| Compound | Symmetry | Case | Theory | Remark | Result |
|---|---|---|---|---|---|
| Np2MgCaO8 | Cmmm | - | r2SCAN shifted to the HSE06 gap | - | refractive index in the long-wavelength limit 2.08; high-frequency dielectric constant 4.34; n(589 nm) 2.15; long-wavelength Δn 0.337; 589 nm birefringence 0.386; Abbe number Vd 23 |
| ZnCuOS | P3m1 | (11-20) surface, 8.3-Å-thick slab | vdW-DF2 | - | work function φ 6.08 eV |
| CdMgTe2 | I-42d | - | r2SCAN+D3(BJ)+SOC | - | electron band mass 0.16 m0 |
| Ga3Zn5 | I-4m2 | - | r2SCAN | - | orbital-resolved DOS at EF for Zn 3d (eV⁻¹ per Zn atom) 0.010; orbital-resolved DOS at EF for Ga 4s (eV⁻¹ per Ga atom) 0.098; orbital-resolved DOS at EF for Ga 4p (eV⁻¹ per Ga atom) 0.32 |
| 4H-SiC | - | C–vacancy complex (CSi–VSi) | HSE06 | C_Si–v_Si can rearrange into a lower defect | (0/−1) defect level above the top of the valence band 1.42 eV; (0/−1) defect level below the bottom of the conduction band 1.72 eV; (−1/−2) defect level above the top of the valence band 2.39 eV; (−1/−2) defect level below the bottom of the conduction band 0.75 eV; (−2/−3) defect level above the top of the valence band 2.77 eV; (−2/−3) defect level below the bottom of the conduction band 0.37 eV |
| cubic inverse perovskite Ca3SiO | - | n-type carriers | HSE06+SOC | - | maximum PF/τ at 300 K 4.7 ×10¹⁰ W/(m K² s); maximum PF/τ at 600 K 12 ×10¹⁰ W/(m K² s); maximum PF/τ at 900 K 22 ×10¹⁰ W/(m K² s) |
| La2CaS4 | I-42d | - | r2SCAN | - | average partial charge on calcium by Bader partitioning 1.53 e; average partial charge on lanthanum by Bader partitioning 1.91 e; average partial charge on sulfur by Bader partitioning -1.34 e |
| Si2O3F2 | R-3m | - | HSE06 | - | computed Eg^dir 7.75 eV |